CuFe2Ti3(PO4)6 (P1) / r²SCAN+U / ΔEf: -2.52 eV/atom
Bi2SeS2 (R-3m) / r²SCAN+rVV10 / ΔEf: -0.41 eV/atom